Simulation summary

[r²SCAN+rVV10 with HSE06 band edges] TiIr3(110) (Pm-3m) on top of MgB7(001) (Imma) (remark: this method failed a lab check: a barrier's change between two metals on one substrate): barrier height Φ_Bn = 0.99 eV, barrier height Φ_Bp = 1.16 eV